Simulation summary

Calculations on YNiGe2 (space group Cmcm, orthorhombic) with r2SCAN meta-GGA yield an energy above hull of 0.0 meV/atom, a cohesive energy of 4.88 eV/atom, a states at Fermi level of 0.40 per eV per atom, an unenhanced Sommerfeld coefficient of 3.72 mJ/(mol K²) and a density of 6.91 g/cm³.
With r2SCAN meta-GGA, we obtain for Yb5Si3C (space group P63/mcm) an energy above hull of 142 meV/atom, a cohesive energy of 4.01 eV/atom, a states at Fermi level of 1.32 per eV per atom, an unenhanced Sommerfeld coefficient of 28.08 mJ/(mol K²), a density of 8.28 g/cm³ and a formation energy with spin-orbit coupling of -0.538 eV/atom.
Calculations on MoHS (space group P2_1/m, monoclinic) with r²SCAN+rVV10 yield an energy above hull of 85 meV/atom, a cohesive energy of 4.22 eV/atom, a states at Fermi level of 0.31 per eV per atom, an unenhanced Sommerfeld coefficient of 2.19 mJ/(mol K²) and a density of 4.96 g/cm³.
Calculations on W3Mo2Cr (space group Cmmm, orthorhombic) with r2SCAN meta-GGA yield an energy above hull of 82 meV/atom, a cohesive energy of 6.37 eV/atom, a states at Fermi level of 0.46 per eV per atom, an unenhanced Sommerfeld coefficient of 6.48 mJ/(mol K²), a density of 14.58 g/cm³ and a formation energy with spin-orbit coupling of 0.083 eV/atom.